Simulation summary

r2SCAN meta-GGA gives Rh₄HfMg₃ (R3̄m, no. 166) an average net Bader charge per Mg atom of 1.59 e, an average net Bader charge per Hf atom of 1.65 e and an average net Bader charge per Rh atom of -1.60 e.
r²SCAN+rVV10 gives melt-quenched amorphous Hf₀.₅₇Si₀.₂₄Zr₀.₁₃Al₀.₀₆O₁.₉₇ (remark: a learned potential made the glass) a mass density of 6.719 g cm⁻³, a modulus of elasticity in tension of 119.464 GPa, an average number of nearest neighbors per cation of 5.590, a mean bond distance of 2.008 Å and an energy of formation from the elements of -3.476 eV/atom.